Computed values

Cu2ZrS3 [C2/m, no. 12]; r²SCAN+SOC (remark: The undoped crystal's own electrons and holes change the coefficient by 10 μV/K or more up to 10¹⁸ per cm³ at 600 K and up to 10¹⁹ at 900 K, and the second set's often at heavier doping and lower temperature too. Those values, of which some even have their sign reversed, hang on the gap, and on giving electrons and holes the same relaxation time. r2SCAN usually makes a gap too narrow); undoped conductivity over relaxation time (600 K) 0.011 ×10¹⁸ per Ω m s; undoped conductivity over relaxation time (900 K) 0.18 ×10¹⁸ per Ω m s